First-principles data

| Compound | Space group | Theory | Remark | Calculated direct band gap [eV] |
|---|---|---|---|---|
| tetragonal sodium tetrathioarsenate | I-42m, #121 | HSE06 hybrid DFT | - | 3.595 |
| trigonal AlGa4BSb6 | P3m1, #156 | r2SCAN0 | doubtful | 0.415 |